First-principles data

crystal; theory; remark; result
α-Al(111)/orthorhombic AlO2H(100) junction, fit 2; r2SCAN+rVV10; this method failed a lab check: work of separation; ideal work of separation 0.287 J m-2
tetragonal CuBSe2(101)/cubic CaF2(110) junction; r2SCAN+rVV10; -; "ideal work of separation 0.438 J m-2; shortest distance across the interface 2.06 angstrom; interface dipole potential step ΔV 1.34 eV"
monoclinic Nb2Se(001)/orthorhombic AuSn4(110) junction; r2SCAN+rVV10; -; "ideal work of separation 1.13 J m-2; shortest distance across the interface 2.88 angstrom; work function of Nb2Se minus that of AuSn4 -0.71 eV"
CuPd(110)/anatase-structured TiO2(001); r2SCAN+rVV10; this method failed a lab check: a work of adhesion's change between two substrates; "ideal work of separation 1.26 J m-2; work of adhesion (capped at twice the metal surface energy) 1.26 J m-2; wetting angle θ 111 °"
fcc Cu(100)/rock-salt PaN(100) junction; r2SCAN+rVV10; -; "ideal work of separation 2.48 J m-2; shortest distance across the interface 3.08 angstrom; work function of Cu minus that of PaN 1.91 eV"
α-Al(110)/perovskite SrBiO3(010) junction; r2SCAN+rVV10; this method failed a lab check: work of separation; ideal work of separation 3.23 J m-2
Mo(110)/TaSi2(11−21); r2SCAN+rVV10; this method failed its lab check; "ideal work of separation 4.52 J m-2; work of adhesion (capped at twice the metal surface energy) 4.52 J m-2; wetting angle θ 70 °"
Al(111)/anatase-structured TiO2(101); r2SCAN+rVV10; this method failed its lab check; "ideal work of separation 1.04 J m-2; work of adhesion (capped at twice the metal surface energy) 1.04 J m-2; wetting angle θ 89 °"
monoclinic CuAl(11-2)/D03 LaMg3(110) junction; r2SCAN+rVV10; -; "ideal work of separation 2.40 J m-2; shortest distance across the interface 2.44 angstrom"
R3m InSe(0001) on Pnma BaCO3(100); r2SCAN+rVV10; -; "ideal work of separation 0.238 J m-2; shortest distance across the interface 2.99 angstrom; interface dipole potential step ΔV -0.108 eV"
hexagonal Zr(0001)/rhombohedral Bi2Te2Se(0001) junction; r2SCAN+rVV10; this method failed a lab check: work of separation; ideal work of separation 2.00 J m-2
cubic CdS(110)/tetragonal CuInSe2(110) junction; r2SCAN+rVV10; -; "ideal work of separation 1.11 J m-2; shortest distance across the interface 2.25 angstrom; interface dipole potential step ΔV 0.00251 eV"
hexagonal GaS(0001)/orthorhombic Sr2Si(100) junction; r2SCAN+rVV10; -; "ideal work of separation 0.50 J m-2; shortest distance across the interface 3.03 angstrom; interface dipole potential step ΔV 1.76 eV"
R-3m Th3N4(0001) on P63/mmc MoTe2(0001); r2SCAN+rVV10; -; "ideal work of separation 0.477 J m-2; shortest distance across the interface 3.31 angstrom; interface dipole potential step ΔV -0.134 eV"
Fm-3m CaF2(110) on I-42d AgAlTe2(101); r2SCAN+rVV10; -; "ideal work of separation 0.21 J m-2; shortest distance across the interface 2.39 angstrom; interface dipole potential step ΔV -0.60 eV"
cubic AlAs(110)/tetragonal AlInP2(112) [zincblende (110)] junction; r2SCAN+rVV10; -; "work of separation W_sep 2.00 J m-2; minimum film–substrate interatomic distance 2.36 angstrom; interfacial dipole shift 0.06 eV"